{"formula": "Nb5Si3 (001) surface", "sg": "I4/mcm, tetragonal", "case": "Si termination above 2 Nb and, on the other side, 2 Nb termination above NbSi2", "xc": "r2SCAN meta-GGA", "mean surface excess energy per unit area [J m⁻²]": 2.76, "mean direction-averaged surface stress (tensile positive) [N/m]": 0.8}
{"formula": "A15 Zr3Au (100) surface", "sg": "Pm-3n, cubic", "case": "half a layer of Zr termination above Zr2Au", "xc": "r2SCAN meta-GGA", "mean surface excess energy per unit area [J m⁻²]": 1.89, "mean direction-averaged surface stress (tensile positive) [N/m]": 1.8}
{"formula": "Y3ZrZn4 (201) surface", "sg": "P4/mmm, tetragonal", "case": "Zn termination above Y, Zn, Y, Zn and Zr and, on the other side, Y termination above Zn and Zr", "xc": "r2SCAN meta-GGA", "mean surface excess energy per unit area [J m⁻²]": 1.49, "mean direction-averaged surface stress (tensile positive) [N/m]": 0.8}
{"formula": "Mn3AlC (111) surface", "sg": "Pm-3m, cubic", "case": "half a layer of C termination above Mn3Al", "xc": "r2SCAN meta-GGA", "mean surface excess energy per unit area [J m⁻²]": 2.04, "mean direction-averaged surface stress (tensile positive) [N/m]": 1.3}
{"formula": "Mn2Al3 (100) surface", "sg": "P4_132, cubic", "case": "half a layer of Al termination above Mn and, on the other side, half a layer of Al termination above Al", "xc": "r2SCAN meta-GGA", "mean surface excess energy per unit area [J m⁻²]": 1.60, "mean direction-averaged surface stress (tensile positive) [N/m]": 1.2}
{"formula": "RhH", "sg": "Fm-3m", "case": "(111) surface, ending in H over Rh and, on the other side, ending in Rh over H", "xc": "r2SCAN meta-GGA", "mean surface excess energy per unit area [J m⁻²]": 1.26, "mean direction-averaged surface stress (tensile positive) [N/m]": 2.0}
{"formula": "Cr5Si3B (0001) surface", "sg": "P6_3/mcm, hexagonal", "case": "Cr3Si3 termination above Cr2B and, on the other side, Cr2B termination above Cr3Si3", "xc": "r2SCAN meta-GGA", "mean surface excess energy per unit area [J m⁻²]": 2.24, "mean direction-averaged surface stress (tensile positive) [N/m]": 0.2}
{"formula": "DyCoGa5 (100) surface", "sg": "P4/mmm, tetragonal", "case": "DyCoGa2 termination above 3 Ga and, on the other side, 3 Ga termination above DyCoGa2", "xc": "r2SCAN meta-GGA", "mean surface excess energy per unit area [J m⁻²]": 1.32, "mean direction-averaged surface stress (tensile positive) [N/m]": 1.8}
{"formula": "ordered Mg0.5Hg0.5S (01-18) surface", "sg": "R3m, rhombohedral", "case": "HgS (out of MgHgS2) termination above MgHgS2 and, on the other side, MgS (out of MgHgS2) termination above MgHgS2", "xc": "r2SCAN meta-GGA", "mean surface excess energy per unit area [J m⁻²]": 0.47, "mean direction-averaged surface stress (tensile positive) [N/m]": 0.0}
{"formula": "Hf3NbAl8 (01-12) surface", "sg": "R3m, rhombohedral", "case": "2 Hf termination above 2 Al and, on the other side, 6 Al termination above HfNb", "xc": "r2SCAN meta-GGA", "mean surface excess energy per unit area [J m⁻²]": 1.57, "mean direction-averaged surface stress (tensile positive) [N/m]": 2.5}
{"formula": "LuRu3O9 (010) surface", "sg": "P2_1/m, monoclinic", "case": "2 O termination above O and, on the other side, LuO3 termination above 2 O", "xc": "r2SCAN meta-GGA", "mean surface excess energy per unit area [J m⁻²]": 1.32, "mean direction-averaged surface stress (tensile positive) [N/m]": 0.1}
{"formula": "HoCuIn (10-10) surface", "sg": "P-62m, hexagonal", "case": "HoCuIn termination above In and, on the other side, In termination above Cu", "xc": "r2SCAN meta-GGA", "mean surface excess energy per unit area [J m⁻²]": 1.43, "mean direction-averaged surface stress (tensile positive) [N/m]": 0.9}
{"formula": "nowackiite (Cu6Zn3As4S12)", "case": "(10-11) surface plane, AsS termination above As and, on the other side, S termination above Cu and Zn", "xc": "r2SCAN meta-GGA", "mean surface excess energy per unit area [J m⁻²]": 0.61, "mean direction-averaged surface stress (tensile positive) [N/m]": 0.8}